DFT results

formula & symmetry & method & remark & H$_2$ release energy [eV per molecule] \\
\hline
SrCaH4 & P21/m & r2SCAN meta-GGA & the crystal is unstable & 1.94 \\